We ran r²SCAN on SrS2 in C2/c, #15 and found that its conventional cell volume is 308.6 Å³ and its number of atoms in the cell is 12.
We ran HSEsol on RbI in P63/mmc, #194 and found that its unit cell volume is 194.9 Å³, its number of formula units Z is 2 and its volume per atom is 48.72 Å³.
We ran r2SCAN+U on K2Ni2C6O15 in R-3c, #167 and found that its unit cell volume (hexagonal axes, 150 atoms) is 1978 Å³.
When Ta in Fm-3m is calculated with LDA, the cell volume is 70.43 Å³ and the number of atoms in the cell is 4.
When MoSb2 in Pnnm, #58 is calculated with PET-OMat-S (machine-learned potential), the volume of the conventional unit cell is 147.1 Å³, the number of atoms in the cell is 6 and the volume per atom is 24.51 Å³.
When GaAl2In2BAs6 in Cm, #8 is calculated with r2SCANh+SOC, the conventional cell volume is 544.3 Å³ and the number of formula units Z is 2.
When RhCu7 in P4/mmm is calculated with HSE, the unit cell volume is 97.66 Å³ and the number of formula units Z is 1.
When Na2CdCl4 in Cmmm, #65 is calculated with SCAN+rVV10, the unit cell volume is 331.0 Å³ and the number of atoms in the cell is 14.
When As2Te3 in C2/m, #12 is calculated with revPBE+D3(BJ), the conventional cell volume (20 atoms) is 536.9 Å³.
We ran rev-vdW-DF2 on Ta3Se2 in I4/mmm, #139 and found that its conventional cell volume (10 atoms) is 194.1 Å³ and its volume per atom is 19.41 Å³.
When TiSnS4 in P3m1, #156 is calculated with MACE-MPA-0+D3(BJ) (machine-learned potential), the volume of the unit cell (6 atoms) is 123.7 Å³.
When Cd2STe in R3m, #160 is calculated with r²SCAN, the volume of the unit cell (hexagonal axes) is 722.5 Å³ and the number of atoms in the cell is 24.
We ran r²SCAN on AlN in F-43m and found that its volume of the conventional unit cell is 83.44 Å³ and its number of formula units Z is 4.
We ran r²SCAN on Sc2Ir5B3 in P4/mbm, #127 and found that its unit cell volume (20 atoms) is 248.8 Å³.
When Hg3ZnSe2Te2 in R3m, #160 is calculated with LDA, the unit-cell volume (hexagonal axes) is 687.9 Å³, the number of formula units Z is 3 and the volume per atom is 28.66 Å³.
When MnCrIr6 in P-6m2, #187 is calculated with SCAN+rVV10, the cell volume V is 104.6 Å³ and the number of formula units Z is 1.
We ran r2SCAN0 on α-ThSi2-type LaSi2 and found that its conventional cell volume is 261.6 Å³ and its number of atoms in the cell is 12.
When Pb2Sn2SeTe3 in Cmmm, #65 is calculated with r²SCAN, the unit-cell volume (16 atoms) is 517.6 Å³.
When Cd2P2O7 in C2/m is calculated with r²SCAN, the unit cell volume (22 atoms) is 274.6 Å³.
When ReCl3 in R-3m, #166 is calculated with revPBE+D3, the volume of the unit cell (hexagonal axes) is 1801 Å³ and the number of formula units Z is 18.
When In2Te3 in P-3m1, #164 is calculated with optB86b-vdW, the unit-cell volume is 344.4 Å³ and the number of formula units Z is 2.
When Cu3Au-type Pt3In is calculated with CHGNet 0.3.0 (machine-learned potential), the unit cell volume (4 atoms) is 66.46 Å³.
We ran GGA-PBE on KMo3Se3 in P63/m, #176 and found that its cell volume V (Z = 2) is 338.8 Å³.
When YOBr in R-3m, #166 is calculated with rev-vdW-DF2, the unit-cell volume (hexagonal axes) is 375.3 Å³ and the number of formula units Z is 6.